Computed values

compound  space group  method  result
CuAu2GeTe4  I-4  r2SCAN+rVV10  electric field gradient Vzz at Cu -0.87 ×10²¹ V/m²; EFG asymmetry parameter η at the Cu site 0.00; absolute value of eQV_zz/h at the copper nucleus 4.63 MHz; position of the highest-frequency peak in the copper NQR spectrum 2.32 MHz; electric field gradient Vzz at Te 36.9 ×10²¹ V/m²
CuLa2Si3  Fmmm  DFT-r2SCAN  electric field gradient Vzz at Cu 1.86 ×10²¹ V/m²; EFG asymmetry parameter η at the Cu site 0.01; absolute value of eQV_zz/h at the copper nucleus 9.90 MHz; position of the highest-frequency peak in the copper NQR spectrum 4.95 MHz